Computed values

Compound	Symmetry	Functional	Result
GaAl2N3	Cm, No. 8	first-order quasi-harmonic phonons in HSE06 (with r2SCAN's k-mesh correction)	Reuss bulk modulus B_R at 300 K (HSE06) 202.6 GPa; average linear CTE (300–1000 K, HSE06) 4.9 ppm/K; coefficient of linear thermal expansion α_L at 300 K, averaged over directions (HSE06 hybrid functional) 3.2 ppm/K; mode-averaged Gruneisen parameter ⟨γ⟩ from HSE06 at T = 300 K 0.79; heat capacity at constant pressure at 300 K by HSE06 95.4 J/(mol K); (∂P/∂T)_V at 300 K (HSE06) 1.93 MPa/K
Zn3Al2Te6	R3	first-order quasi-harmonic phonons in HSE06 (with r2SCAN's k-mesh correction)	Reuss bulk modulus B_R at 300 K (HSE06) 32.2 GPa; coefficient of linear thermal expansion α_L at 300 K, averaged over directions (HSE06 hybrid functional) 9.9 ppm/K; mode-averaged Gruneisen parameter ⟨γ⟩ from HSE06 at T = 300 K 0.76; heat capacity at constant pressure at 300 K by HSE06 262 J/(mol K); (∂P/∂T)_V at 300 K (HSE06) 0.98 MPa/K; V(300 K) from first-order QHA with HSE06 30.95 Å³ per atom